Calculated properties

crystal; space group; functional; result
C₅H₆N₂O₂S; P-1, no. 2; r2SCAN+rVV10; unit cell volume (32 atoms) 308.2 Å³
WNb₂Si₄Ge₂; C2, no. 5; PET-OMAD-S (machine-learned potential); "unit cell volume 260.9 Å³; number of atoms in the cell 18"
lutetium indium sulfide LuInS₃; R-3, no. 148; HSE; "unit cell volume (hexagonal axes) 690.3 Å³; number of formula units Z 6"
CaSiSeO₆; P312, no. 149; r²SCAN; "unit cell volume 98.88 Å³; number of formula units Z 1"
Ba₄AsP₂; I-42d, no. 122; r2SCAN+rVV10; unit cell volume (28 atoms) 936.9 Å³
scandium orthoniobate (ScNbO₄); P-4m2, no. 115; MS2; "unit cell volume (Z = 1) 63.99 Å³; volume per atom 10.67 Å³"
nitrosyl fluoroborate ((NO)(BF₄)); Pnma, no. 62; HSE06+D3; "unit cell volume 345.8 Å³; number of formula units Z 4"
calcium cadmium selenide Ca₃CdSe₄; P4/mmm, no. 123; r2SCAN+rVV10; unit cell volume (Z = 1) 200.1 Å³
Y₂PS; P4/mmm, no. 123; LDA; unit cell volume (4 atoms) 82.46 Å³
Sc₄CSeS₂; Cmmm, no. 65; r²SCAN; "unit cell volume (Z = 2) 273.1 Å³; volume per atom 17.07 Å³"
L10 FePt; P4/mmm; GGA-PBEsol; unit cell volume (2 atoms) 26.79 Å³
rubidium palladium carbide Rb₂PdC₂; P-3m1, no. 164; PET-OMat-S+D3(BJ) (machine-learned potential); "unit cell volume 131.2 Å³; number of formula units Z 1; volume per atom 26.24 Å³"
tin platinum selenide SnPtSe₄; C2/m, no. 12; SCAN+rVV10; unit cell volume (Z = 2) 285.9 Å³
Ti₃Ta₂ZrGe₂Si; Amm2, no. 38; r²SCAN; unit cell volume (18 atoms) 299.2 Å³
Ti₄Fe₃CoLa₈Si₄N₁₂; P-42m, no. 111; r²SCAN; unit cell volume (32 atoms) 501.1 Å³
SrCu5P3; Cmcm; r²SCAN; "unit cell volume 542.9 Å³; number of formula units Z 4; volume per atom 15.08 Å³"
Ti2In2N; R-3m; r2SCAN+rVV10; "unit cell volume (hexagonal axes, Z = 3) 243.9 Å³; volume per atom 16.26 Å³"
KIn3Br4; Pm-3m; r2SCAN+rVV10; "unit cell volume 280.2 Å³; number of atoms in the cell 8"
Mn₄Pt₅ intermetallic; I4/mmm, no. 139; LDA; "unit cell volume (18 atoms) 242.1 Å³; volume per atom 13.45 Å³"
lithium copper aluminum oxide Li₄CuAl₃O₈; R-3m, no. 166; r²SCAN; "unit cell volume (hexagonal axes) 390.7 Å³; number of atoms in the cell 48; volume per atom 8.140 Å³"
hexagonal diamond elemental silicon; -; revPBE; unit cell volume (4 atoms) 83.47 Å³
Ca2Mg3Cu; R-3m; GGA-PBEsol; "unit cell volume (hexagonal axes) 439.5 Å³; number of formula units Z 3"
CoCuO₂ delafossite; -; r²SCAN; unit cell volume (hexagonal axes, 12 atoms) 117.2 Å³
ZrTi3Fe4Sb4; P-43m; r²SCAN; "unit cell volume 221.4 Å³; number of formula units Z 1"